GGA-PBE predicts that Mo2CoNiSi8 (P2/m) has a unit cell volume of 173.2 Å³ and a number of formula units Z of 1.
r²SCAN predicts that Mn2PuS4 (Cmcm) has a cell volume of 544.0 Å³ and a number of formula units Z of 4.
r²SCAN gives W2NiB2 (Immm) a cell volume V of 102.3 Å³ and a number of formula units Z of 2.
GGA-PBEsol gives Ge₂Sn₂S₃Se (Cm) a unit cell volume (16 atoms) of 354.4 Å³.
rev-vdW-DF2 gives GaPSe₃ (R3̄) a volume of the conventional unit cell (hexagonal axes) of 719.6 Å³, a number of formula units Z of 6 and a volume per atom of 23.99 Å³.
PET-OMAD-S (machine-learned potential) gives W3Nb2 (Fmmm) a conventional cell volume of 327.7 Å³ and a number of atoms in the cell of 20.
PET-OMAD-S (machine-learned potential) gives CsCl-type RuV a unit cell volume of 26.18 Å³ and a number of atoms in the cell of 2.
GGA-PBEsol gives Nb₃Se₂S₄ (P4₂/n) a unit-cell volume (Z = 4) of 746.3 Å³.